Simulation summary

DFT-PBEsol gives FeCu7 (I4/mmm, tetragonal) a unit cell volume (16 atoms) of 182.0 Å³.
DFT-HSE06 predicts that MnRhCoSi (F-43m, cubic) has a unit cell volume of 198.2 Å³ and a number of atoms in the cell of 16.
r2SCAN+U+rVV10 gives RbHg2MnBr8 (P-1) a volume of the conventional unit cell (12 atoms) of 365.8 Å³.
PET-OMat-S (machine-learned potential) gives ScTlMo2O8 (P-3m1) a unit cell volume (12 atoms) of 229.3 Å³.
DFT-r2SCAN gives Mo2CSi (Pmm2) a unit cell volume of 51.39 Å³ and a number of atoms in the cell of 4.
DFT-r2SCAN predicts that In3Ga5N7Sb (Pm, monoclinic) has a conventional cell volume (Z = 1) of 249.8 Å³ and a volume per atom of 15.61 Å³.
DFT-r2SCAN gives LaMnSi (P4/nmm) a unit cell volume (Z = 2) of 133.1 Å³.
PET-OMat-S (machine-learned potential) predicts that SnSi2O6 (C2/c, monoclinic) has a unit cell volume of 453.9 Å³ and a number of formula units Z of 4.
DFT-PBE predicts that AlIn3O6 (R3, rhombohedral) has a volume of the unit cell (hexagonal axes) of 359.1 Å³, a number of formula units Z of 3 and a volume per atom of 11.97 Å³.
DFT-HSE06 gives Ag2HgSiSe4 (I-4) a volume of the conventional unit cell (16 atoms) of 417.1 Å³ and a volume per atom of 26.07 Å³.
MEAM (force field) gives Ag3Cu2 (I4/mmm) a cell volume (10 atoms) of 147.7 Å³.
DFT-r2SCAN gives half-Heusler TiIrAs (F-43m) a cell volume (12 atoms) of 205.5 Å³.
DFT-r2SCAN predicts that La2PdZn4Si3 (P-4m2, tetragonal) has a unit cell volume (10 atoms) of 186.4 Å³.
r2SCAN+U predicts that LuCu6O8 (Fm-3m, cubic) has a unit-cell volume (60 atoms) of 782.4 Å³.
MS1 gives In3NPSb (P3m1, trigonal) a volume of the unit cell (6 atoms) of 150.1 Å³.
PET-OMat-S (machine-learned potential) predicts that Hg3CdSe2Te2 (Pmm2) has a volume of the unit cell of 269.3 Å³ and a number of formula units Z of 1.
B3LYP gives molybdenum borocarbide (Mo2BC) (Cmcm, orthorhombic) a unit-cell volume of 167.7 Å³ and a number of formula units Z of 4.
r2SCAN+rVV10 gives MgRhH2 (P4/mmm, tetragonal) a cell volume of 36.68 Å³ and a number of formula units Z of 1.
DFT (LDA) gives ordered Ta0.5Nb0.5N (P-6m2, hexagonal) a volume of the unit cell of 42.01 Å³ and a number of atoms in the cell of 4.
r2SCAN+rVV10 gives CeBiSe2F2 (R-3m, rhombohedral) a conventional cell volume (hexagonal axes, Z = 3) of 422.5 Å³.
DFT-r2SCAN predicts that Ag7Hf6F31 (R-3, rhombohedral) has a unit-cell volume (hexagonal axes) of 1630 Å³ and a number of atoms in the cell of 132.
r2SCAN+rVV10 gives AgCd32Be7Te40 (I-4) a unit cell volume of 5109 Å³ and a number of atoms in the cell of 160.
DFT-PBE gives fcc copper a unit cell volume (4 atoms) of 47.84 Å³.
r2SCAN+rVV10 predicts that K2NaScI6 (R3) has a unit cell volume (hexagonal axes) of 1194 Å³ and a number of formula units Z of 3.